First-principles data

1. K2CaMgSb2 (P-4m2), at 300 K: r²SCAN+rVV10 median phonon MFP for thermal transport 23 nm, median heat-carrier speed 2.0 km/s, median lifetime of heat-carrying phonons 11 ps
2. Sr2ZnSi2O7 (P-421m), at 300 K: r2SCAN median phonon MFP for thermal transport 37 nm, median heat-carrier speed 3.1 km/s, median lifetime of heat-carrying phonons 12 ps
3. manganese metasilicate (Pbcn, #60), at 300 kelvin: r²SCAN+U median phonon MFP for thermal transport 2.5 nm, median heat-carrier speed 2.4 km/s, median lifetime of heat-carrying phonons 1.1 ps
4. Ag2ZnSnS4 (I-42m), at 300 K: r2SCAN median phonon MFP for thermal transport 7.6 nm, median heat-carrier speed 1.8 km/s, median lifetime of heat-carrying phonons 4.0 ps
5. Co2FeGa (Fm-3m), at 600 K: r2SCAN median phonon MFP for thermal transport 12 nm, median heat-carrier speed 2.6 km/s, median lifetime of heat-carrying phonons 4.5 ps
6. CaBi2MnO6 (R3), at 300 K: r²SCAN+U median phonon MFP for thermal transport 16 nm, median heat-carrier speed 2.2 km/s, median lifetime of heat-carrying phonons 5.9 ps
7. LaHICl (P63mc), at 600 K: r²SCAN+rVV10 median phonon MFP for thermal transport 18 nm, median heat-carrier speed 2.0 km/s, median lifetime of heat-carrying phonons 7.3 ps
8. Mg14NiMnO16 (Pmmm, #47), at 600 kelvin: r²SCAN+U median phonon MFP for thermal transport 84 nm, median heat-carrier speed 5.9 km/s, median lifetime of heat-carrying phonons 15 ps
9. manganese hexacyanoosmate(II) (P-31m, #162), at 300 kelvin: r2SCAN median phonon MFP for thermal transport 31 nm, median heat-carrier speed 2.8 km/s, median lifetime of heat-carrying phonons 9.4 ps
10. ZnSc2S4 thiospinel, at 300 kelvin: r2SCAN median phonon MFP for thermal transport 130 nm, median heat-carrier speed 3.1 km/s, median lifetime of heat-carrying phonons 42 ps
11. BaLu2O4 (Pnma, #62), at 300 kelvin: r2SCAN median phonon MFP for thermal transport 41 nm, median heat-carrier speed 2.5 km/s, median lifetime of heat-carrying phonons 15 ps
12. rocksalt zirconium mononitride, at 300 kelvin: r2SCAN median phonon MFP for thermal transport 310 nm, median heat-carrier speed 3.8 km/s, median lifetime of heat-carrying phonons 71 ps
13. ordered Sr0.5Ca0.5Al2O4 (Imm2, #44), at 600 kelvin: r2SCAN median phonon MFP for thermal transport 1.7 nm, median heat-carrier speed 2.7 km/s, median lifetime of heat-carrying phonons 0.82 ps
14. Sr6YRh(BO3)6 (R-3, #148), at 600 kelvin: r2SCAN median phonon MFP for thermal transport 10 nm, median heat-carrier speed 3.0 km/s, median lifetime of heat-carrying phonons 2.7 ps
15. L10 MnIr, at 600 kelvin: r2SCAN median phonon MFP for thermal transport 23 nm, median heat-carrier speed 2.4 km/s, median lifetime of heat-carrying phonons 8.4 ps
16. Ca2MgAs2 (Cmc21, #36), at 600 kelvin: r²SCAN+rVV10 median phonon MFP for thermal transport 12 nm, median heat-carrier speed 2.6 km/s, median lifetime of heat-carrying phonons 4.3 ps
17. stannite CuZn2GaSe4 (I-42m, #121), at 300 kelvin: r2SCAN median phonon MFP for thermal transport 140 nm, median heat-carrier speed 2.3 km/s, median lifetime of heat-carrying phonons 59 ps
18. NaGeTaO5 (C2/c, #15), at 300 kelvin: r2SCAN median phonon MFP for thermal transport 6.7 nm, median heat-carrier speed 2.8 km/s, median lifetime of heat-carrying phonons 2.4 ps
19. silver aluminium selenide (P-4m2, #115), at 300 kelvin: r²SCAN+rVV10 median phonon MFP for thermal transport 6.2 nm, median heat-carrier speed 2.2 km/s, median lifetime of heat-carrying phonons 2.6 ps
20. Sr3P14 (P21/c), at 300 K: r2SCAN median phonon MFP for thermal transport 5.8 nm, median heat-carrier speed 1.5 km/s, median lifetime of heat-carrying phonons 4.1 ps
21. cubic perovskite potassium nickel trifluoride, at 300 kelvin: r²SCAN+U median phonon MFP for thermal transport 6.4 nm, median heat-carrier speed 2.8 km/s, median lifetime of heat-carrying phonons 2.2 ps
22. LiSr2SiO4F (P21/m, #11), at 300 kelvin: r2SCAN median phonon MFP for thermal transport 1.4 nm, median heat-carrier speed 2.5 km/s, median lifetime of heat-carrying phonons 0.71 ps
23. BaCaTi2O6 (Amm2), at 600 K: r2SCAN median phonon MFP for thermal transport 6.2 nm, median heat-carrier speed 3.4 km/s, median lifetime of heat-carrying phonons 2.1 ps
24. Sr2CoInO5 (Cmc21, #36), at 600 kelvin: r²SCAN+U median phonon MFP for thermal transport 4.8 nm, median heat-carrier speed 2.5 km/s, median lifetime of heat-carrying phonons 1.6 ps
25. LaSb3O9 (Cmcm, #63), at 300 kelvin: r2SCAN median phonon MFP for thermal transport 39 nm, median heat-carrier speed 2.8 km/s, median lifetime of heat-carrying phonons 12 ps
26. Mn2PdO6 (C2/m, #12), at 600 kelvin: r²SCAN+U+rVV10 median phonon MFP for thermal transport 41 nm, median heat-carrier speed 4.5 km/s, median lifetime of heat-carrying phonons 8.9 ps
27. PdPtS2 (Pmna, #53), at 300 kelvin: r2SCAN median phonon MFP for thermal transport 160 nm, median heat-carrier speed 2.5 km/s, median lifetime of heat-carrying phonons 57 ps
28. FeZr6Cl14 (Cmce, #64), at 300 kelvin: r²SCAN+rVV10 median phonon MFP for thermal transport 54 nm, median heat-carrier speed 1.9 km/s, median lifetime of heat-carrying phonons 26 ps
29. BaMg2(PO4)2 (R-3, #148), at 600 kelvin: r2SCAN median phonon MFP for thermal transport 3.6 nm, median heat-carrier speed 3.1 km/s, median lifetime of heat-carrying phonons 0.99 ps
30. C49 TiSi2 (Cmcm), at 300 K: r2SCAN median phonon MFP for thermal transport 36 nm, median heat-carrier speed 3.9 km/s, median lifetime of heat-carrying phonons 9.4 ps
31. La3VO6 (Cmc21, #36), at 600 kelvin: r²SCAN+U median phonon MFP for thermal transport 16 nm, median heat-carrier speed 2.6 km/s, median lifetime of heat-carrying phonons 4.7 ps
32. BaSr2S3 (Immm, #71), at 300 kelvin: r²SCAN+rVV10 median phonon MFP for thermal transport 45 nm, median heat-carrier speed 2.4 km/s, median lifetime of heat-carrying phonons 16 ps